According to r2SCAN+U and HSE06, melilite-type Ca2CoSi2O7 has a highest polar longitudinal frequency of 1090 cm-1.
At the r2SCAN meta-GGA level, LiPdGaF6(10-10) (space group P-31c) (terminated by half a plane of Pd2F4, with LiGaF4 beneath) shows a surface energy of 0.77 J/m2.
According to r2SCAN+U, CrTiGeO6 (space group P42nm) has a nearest neighbours (Ge–O) of 1.89 Å, a nearest neighbours (Cr–O) of 1.90 Å and a nearest neighbours (Ti–O) of 1.91 Å.
At the r2SCAN+rVV10 level, tellurium(IV) oxide (space group C2/c) (calculated at 600 K) shows a cubic forces at classical thermal displacements percent of harmonic of 18, a four phonon percent of heat carrying phonons scattering of 16 and a tunnelling percent of conductivity of 8.
According to r2SCAN meta-GGA, NiZnAl4 (space group I41/amd) has a permittivity at 633 nm (ε1) of 3.9 and a permittivity at 633 nm (ε2) of 6.6.
At the r2SCAN meta-GGA level, RbNb(AsO4)2 (space group C2/m) shows an electron density of states mass of 2.0 m_e, an effective density of conduction states at 300 K of 7.1e+19 per cm³, a distance to the next conduction band of 0.55 eV, a hole mass of 4.9 m_e, a hole density of states mass of 6.4 m_e and an effective density of valence states at 300 K of 4.1e+20 per cm³.
At the r2SCAN + spin-orbit coupling level, In5As3Se3 (space group Pmm2) (remark: The undoped crystal's own electrons and holes change the coefficient by 10 μV/K or more up to 10¹⁹ per cm³ at 600 K and up to 10¹⁹ at 900 K, and the second set's often at heavier doping and lower temperature too. Those values, of which some even have their sign reversed, hang on the gap, and on giving electrons and holes the same relaxation time. r2SCAN usually makes a gap too narrow. HSE06 gives these bands a gap of 0.85 eV) shows a undoped conductivity over relaxation time (c, 300 K) of 0.00052 ×10¹⁸ per Ω m s, a undoped conductivity over relaxation time (c, 600 K) of 0.073 ×10¹⁸ per Ω m s and a undoped conductivity over relaxation time (c, 900 K) of 0.44 ×10¹⁸ per Ω m s.
At the BEEF-vdW, on RPBE's structures level, Zr12Au4C9Bi6(0001) (space group P-31m) shows an adsorption energy of F by BEEF-vdW of 0.56 eV.